DFT results

crystal; symmetry; functional; result
CuSe3I; R-3m; r2SCAN+rVV10; "volume of the conventional unit cell (hexagonal axes) 2429 Å³; number of atoms in the cell 90"
TiMoSiC3; P3m1; HISS; "volume of the conventional unit cell (6 atoms) 70.74 Å³; volume per atom 11.79 Å³"
lanthanum lutetium tantalum oxide LaLuTa2O8; C2; GGA-PBEsol; volume of the conventional unit cell (24 atoms) 302.6 Å³
cesium manganese zirconium sulfide Cs2MnZrS4; Fddd; r2SCAN+rVV10; "volume of the conventional unit cell 2102 Å³; number of atoms in the cell 64"